DFT results

We ran DFT-LDA on trigonal Sn₃Se₄Te₂ (P3̄m1) (remark: doubtful: it relaxed to a cell whose proportions differ from the given one's by over 8%) and found that its N(E) within ~0.2 eV of EF is 0.347 states/eV per atom.
When tetragonal Nb₃W₂ (I4/mmm) is calculated with AM05, the N(E) within ~0.2 eV of EF is 0.829 states/eV per atom.
We ran rev-vdW-DF2 on monoclinic Ta₂GaCl₆ (C2/m) and found that its N(E) within ~0.2 eV of EF is 0.177 states/eV per atom.
We ran DFT-LDA on cubic Sn₂Ge (Fm3̄m) and found that its N(E) within ~0.2 eV of EF is 0.400 states/eV per atom, its mean magnitude of the group velocity on the Fermi surface is 9.725 10⁵ m/s, its C11 is 57.30 GPa, its C12 is 50.90 GPa and its C44 is -1.75 GPa.
We ran HSE06 hybrid DFT on rhombohedral LaAg₂Zn (R3̄m) (on the lattice of SrAg2Zn) and found that its N(E) within ~0.2 eV of EF is 0.702 states/eV per atom and its mean magnitude of the group velocity on the Fermi surface is 4.854 10⁵ m/s.
When SrAuSb (P-6m2) is calculated with WC, the N(E) within ~0.2 eV of EF is 0.199 states/eV per atom.
When VRh3 (Pm-3m) is calculated with WC, the N(E) within ~0.2 eV of EF is 0.602 states/eV per atom and the mean magnitude of the group velocity on the Fermi surface is 4.818 10⁵ m/s.
When the (112̄0) rhombohedral ZnSnSbBi surface (R3m) (9.1 Å film) is calculated with DFT (PBEsol), the N(E) within ~0.2 eV of EF is 0.147 states/eV per atom.
We ran DFT (PBEsol) on tetragonal ZrIn₂Ga (I4/mmm) and found that its N(E) within ~0.2 eV of EF is 0.299 states/eV per atom and its mean magnitude of the group velocity on the Fermi surface is 7.256 10⁵ m/s.
When BiTe (Fm-3m) is calculated with DFT-LDA, the N(E) within ~0.2 eV of EF is 0.772 states/eV per atom and the mean magnitude of the group velocity on the Fermi surface is 12.24 10⁵ m/s.
When Y3PdZn2 (P-3m1) is calculated with DFT (PBEsol), the N(E) within ~0.2 eV of EF is 0.572 states/eV per atom, the Voigt–Reuss–Hill shear modulus is 36.41 GPa, the aggregate Young's modulus Y (VRH) is 94.51 GPa, the C11 is 130.6 GPa, the C12 is 56.61 GPa and the C13 is 47.61 GPa.
We ran WC on hexagonal Ta₃ZrC₄ (P6̄m2) and found that its N(E) within ~0.2 eV of EF is 0.436 states/eV per atom.
We ran DFT (PBEsol) on ScHfCu4 (P4/mmm) and found that its N(E) within ~0.2 eV of EF is 0.432 states/eV per atom, its Voigt–Reuss–Hill shear modulus is 48.21 GPa, its aggregate Young's modulus Y (VRH) is 128.9 GPa, its C11 is 152.6 GPa, its C12 is 125.8 GPa and its C13 is 105.2 GPa.
We ran DFT (PBEsol) on the (100) tetragonal La₂Ir₂Pt₂P₃ surface (I4̄m2) (4.1 Å film) and found that its N(E) within ~0.2 eV of EF is 0.606 states/eV per atom.
When Ta3P4 (Immm) is calculated with r2SCAN meta-GGA, the N(E) within ~0.2 eV of EF is 0.390 states/eV per atom.
We ran HSE12 on tetragonal Sc₂BiO₂ (I4/mmm) and found that its N(E) within ~0.2 eV of EF is 0.094 states/eV per atom.